monoclinic Cu2GeS3 (space group Cc)
functional: AMSET without the carriers' screening of phonons (r2SCAN's bands fitted to HSE06's, with spin-orbit coupling)
fraction of electron scattering due to polar phonons in the pure crystal at room temperature: 88 %
best-to-worst-axis S²σ ratio at room temperature from AMSET, at the electron concentration that maximizes the best-axis S²σ: 1.4
peak n-type thermoelectric power factor S²σ at room temperature along the most favorable axis, from AMSET: 8.7 μW/(cm K²)
n-type electrical conductivity from AMSET at a carrier density of 10¹⁹ cm⁻³ and T = 300 K: 451 S/cm
μ_n from AMSET at room temperature and 10¹⁹ electrons/cm³: 282 cm2/V·s